DFT results

Compound	Space group	System	expt.	Theory	Remark	Result
Ni<sub>2</sub>CoSc<sub>6</sub>	Immm	-	-	r2SCAN meta-GGA	-	mean Bader charge on scandium atoms 1.18 e; mean Bader charge on cobalt atoms -2.69 e; mean Bader charge on nickel atoms -1.94 e
BaVS<sub>2</sub>O<sub>8</sub>	R-3	at 600 K	-	r2SCAN+U	-	lattice thermal conductivity (k<sub>L</sub>) 1.6 W/(m K); lattice thermal conductivity κ<sub>pure</sub> of isotopically pure material 1.6 W/(m K); phonon thermal conductivity κ<sub>ph</sub> in grains of size 100 nm 1.4 W/(m K); thermal diffusivity α (lattice only) 0.59 mm²/s; volumetric heat capacity at constant volume 2.75 MJ/(m³ K); mode-heat-capacity-weighted average anharmonic linewidth as a percentage of frequency 5.1
ordered TiMnFeGe<sub>0.5</sub>Si<sub>0.5</sub>	P-4m2	-	-	r2SCAN meta-GGA	metallic, and in good metals electrons carry most of the heat	K/μ 2.84; longitudinal acoustic velocity 5.35 km/s; speed of sound (transverse waves) 2.62 km/s; average sound speed v<sub>avg</sub> 2.94 km/s; θ<sub>Debye</sub> 369 K; lower limit of lattice thermal conductivity 1.1 W/(m K)
RuCrO5	#15	-	-	HSE06+D3	-	calculated bandgap 1.18 eV
GeAs<sub>2</sub>Se<sub>4</sub>	R-3m	-	-	HSE06 hybrid DFT	-	calculated minimum vertical gap between the valence and conduction bands 0.85 eV; calculated band gap including spin-orbit coupling 0.76 eV
InY<sub>4</sub>Si	P2<sub>1</sub>/m	-	-	r2SCAN meta-GGA	-	number of interstitial electrons per formula unit 0.24
1T-PdSe2	P-3m1	+3.6% shear strain between [0001] and [1-100]	unstrained PdSe2 (distorted pyrite-type orthorhombic, Pbca): band gap 0.4 eV	HSE06 hybrid DFT	-	calculated bandgap 0.00 eV
Bi<sub>2</sub>Rb	Fd-3m	-	-	r2SCAN+rVV10	-	vib. free energy (50 K) 8 meV per atom; vib. free energy (100 K) -4 meV per atom; vib. free energy (200 K) -45 meV per atom; vib. free energy (298 K) -98 meV per atom; vib. free energy (600 K) -305 meV per atom; vib. free energy (1000 K) -641 meV per atom